Formula & Space group & Theory & Result \\
\hline
monoclinic Rb3TlAc2O6 & C2/m & r2SCAN & electron density of states mass 0.50 m_e; effective density of conduction states at 300 K 8.9e+18 per cm³; distance to the next conduction band 3.04 eV; hole mass 2.9 m_e; hole density of states mass 6.8 m_e; effective density of valence states at 300 K 4.5e+20 per cm³ \\
Pt2Si (112) (I4/mmm)/LaCuO3 (01-12) (R-3c) interface & - & r²SCAN+rVV10 & work of separation 2.84 J/m²; shortest distance across 1.63 Å; contact potential -1.08 eV \\